1. PdPt₁₄Zn [Amm2]: r2SCAN meta-GGA unit cell volume 485.8 Å³, number of formula units Z 2
2. PbMg₂F₆ [C2/m]: HSE06 hybrid DFT unit cell volume 262.8 Å³, number of atoms in the cell 18
3. RuB2 [R-3m]: r2SCAN meta-GGA unit cell volume (hexagonal axes) 239.8 Å³, number of atoms in the cell 27
4. WIr₂Ga [P4/mmm]: r2SCAN meta-GGA unit cell volume 57.61 Å³, number of atoms in the cell 4
5. NbNi₂Al₈ [Immm]: DFT (PBEsol) unit cell volume 323.7 Å³, number of atoms in the cell 22
6. NpN [Fm-3m]: MS-PBEl unit cell volume (8 atoms) 110.9 Å³
7. In4Sb3P [I-42m]: r²SCAN+rVV10 unit cell volume (16 atoms) 513.4 Å³
8. PtNi [R3̄m]: PET-OMat-S (machine-learned potential) unit cell volume (hexagonal axes, Z = 3) 80.77 Å³, volume per atom 13.46 Å³